First-principles data

- beta-B2O3, hydrogen in an interstitial position, in the growth that favours it most: r2SCAN with HSE06 band edges defect formation enthalpy with the Fermi energy at midgap 2.80 eV
- YSc3O8 (Cm): r²SCAN static dielectric constant 13
- IrRbCsF6 (#149): r2SCAN shifted to the HSE06 gap theoretical absorption onset energy minus bandgap 3.09 eV, lowest photon energy with direct absorption coefficient α_dir ≥ 10 μm⁻¹ 5.87 eV, direct contribution to the absorption coefficient at 589 nm 0.00 per μm, ideal solar cell efficiency for a 0.5 μm thick absorber with direct absorption only 1.0 %
- Fe3Pd4Pt (Pmma): r²SCAN number of electrons in occupied 3d states per Fe atom 6.5, occupied Fe 3d band center relative to the Fermi level -3.44 eV, number of electrons in occupied 4d states per Pd atom 9.3, occupied Pd 4d band center relative to the Fermi level -3.31 eV, number of electrons in occupied 5d states per Pt atom 9.1, occupied Pt 5d band center relative to the Fermi level -3.46 eV
- AlBiS3 (#40): r2SCAN+rVV10 average Bi Bader charge 1.39 e, average Al Bader charge 2.33 e, average S Bader charge -1.24 e
- V3Si (P4/mmm): r²SCAN heat of formation -0.4 eV per atom; vs expt.: V3Si (Pm-3n): formation enthalpy -36.9 kcal/mol (298 K)
- TaRh2Pt (P4/mmm): r²SCAN DOS(EF) (with SOC) 0.68 per eV per atom, binding energy per atom relative to free atoms (SOC included) 6.51 eV per atom
- AlZnIr2, (110)-oriented film, about 13 Å thick, with Co for the outermost Ir: HSE (remark: doubtful) density of states within about 0.2 eV of the Fermi energy 0.249 states/eV per atom
- RhMoW2 (#166): HSE theoretical bandgap 0.0 eV
- CuSrBaGeSi2 (#69): r²SCAN heat of formation -0.5 eV per atom
- W3Ti (#129): GGA-PBEsol atomic volume 16 Å³/atom
- NaTbO2 (R-3m): rMS-RPBEl largest on-site spin moment 5.810 μB
- Sc3SrAs3 (#123): r²SCAN heat of formation -1.3 eV per atom
- Zn7P10 (#43), nitrogen substitutional on phosphorus, site 16b at 0.04 0.44 0.86: r2SCAN with HSE06 band edges ZPL for capture of a valence-band hole (initial charge state -2) 1.73 eV, Franck–Condon relaxation energy on hole trapping by the -2 charge state 0.59 eV, average vibrational quantum for hole capture by a center of charge -2 26 meV, classical hole capture barrier (q = -2) 0.55 eV, PL band maximum ħω_max for radiative capture of a VBM hole in charge state -2 1.14 eV, FWHM at 300 K of the luminescence from hole capture by a centre of charge -2 0.43 eV
- α-TiNBr: r2SCAN+rVV10 shifted to the HSE06 gap theoretical absorption onset energy minus bandgap 0.00 eV, lowest photon energy with direct absorption coefficient α_dir ≥ 10 μm⁻¹ 3.13 eV, direct contribution to the absorption coefficient at 589 nm 5.9 per μm, ideal solar cell efficiency for a 0.5 μm thick absorber with direct absorption only 30.4 %
- Lu3B5O12 (Pmna), Pr on Lu's site, site 4e at 0.13 0 0, in the growth that favours it most: r2SCAN with HSE06 band edges (remark: further charges may be stable) defect formation enthalpy with the Fermi energy at midgap 0.81 eV
- Sn3Ni4La2Ge (#115): r²SCAN average La Bader charge 1.53 e, average Ni Bader charge -0.54 e, average Sn Bader charge -0.17 e, average Ge Bader charge -0.37 e
- NiKCl3 (#185): r2SCAN+U heat of formation -1.5 eV per atom
- triclinic WCuO4 (#2): r²SCAN energy above the convex hull 4 meV per atom, cohesive energy 5.67 eV per atom, theoretical density 7.74 g cm⁻³, DFT+SOC formation energy -1.786 eV per atom; vs expt.: density 7.5 g/cm³ (298 K), formation enthalpy -1105 kJ/mol (298 K)
- Rh2Ti (#62): r²SCAN atomic volume 14 Å³/atom
- SnZn2BaSi (#107): r²SCAN Im ε_inter at ħω = 3 eV 18, Im ε_inter at ħω = 5 eV 5.8
- C49 HfSi2 (Cmcm), (021) surface, ending in Si over Si and Hf: r²SCAN work function 4.8 eV; vs expt.: HfSi2 (Cmcm): work function 4.51 eV (298 K)
- AlH2P3O10·2H2O (P2/c): r2SCAN+rVV10 theoretical density 2.42 g cm⁻³; vs expt.: Al(H2PO4)3 (rhombohedral, R-3c): density 2.37 g/cm³ (single crystal, measured density)
- o-MnDyO3, at 600 K: r2SCAN+U frequency at 50% cumulative lattice thermal conductivity 68 cm⁻¹, frequency at 90% cumulative lattice thermal conductivity 406 cm⁻¹